Calculated properties

* TaWS3Te [#156]: r2SCAN+D3(BJ) cell volume V 121.7 Å³, number of formula units Z 1
* Ga2ScAlSe6 [#146]: DFT (PBE) cell volume V (hexagonal axes) 678.6 Å³, number of formula units Z 3
* ScCuAl4Ge2 [#166]: DFT (PBEsol) cell volume V (hexagonal axes) 422.6 Å³, number of formula units Z 3, volume per atom 17.61 Å³
* NaMgAs [P4/nmm]: revTPSS cell volume V 138.6 Å³, number of atoms in the cell 6
* Ti4AlSiC2 [#187]: DFT (PBEsol) cell volume V (8 atoms) 104.8 Å³
* HfTiC2 [#166]: SevenNet-0 (machine-learned potential) cell volume V (hexagonal axes) 137.3 Å³, number of formula units Z 3, volume per atom 11.44 Å³
* ordered Hf0.5Ti0.5Si [#26]: PET-OMAD-S (machine-learned potential) cell volume V 125.7 Å³, number of atoms in the cell 8
* Be2Zn2Se3Te [#160]: PET-OMAD-S (machine-learned potential) cell volume V (hexagonal axes) 502.2 Å³, number of formula units Z 3, volume per atom 20.92 Å³
* WMo3N4 [#187]: DFT (PBEsol) cell volume V 78.91 Å³, number of formula units Z 1
* MoCo3Al2 [#123]: HSE06 hybrid DFT cell volume V 68.97 Å³, number of formula units Z 1
* In2PAs [#115]: MACE-MPA-0 (machine-learned potential) cell volume V 112.3 Å³, number of formula units Z 1
* CsLi2Br3 [#115]: DFT (PBEsol) cell volume V (Z = 1) 173.8 Å³
* WRuN [P4/nmm]: PET-OMat-S (machine-learned potential) cell volume V (6 atoms) 69.88 Å³
* Mg10N4SeS3 [P1]: r2SCAN meta-GGA cell volume V (18 atoms) 272.5 Å³
* MgGa2S3Te [P1]: DFT (PBEsol) cell volume V 169.4 Å³, number of atoms in the cell 7, volume per atom 24.20 Å³
* InBiSe2 [#166]: PET-OMat-S (machine-learned potential) cell volume V (hexagonal axes, Z = 3) 354.2 Å³, volume per atom 29.51 Å³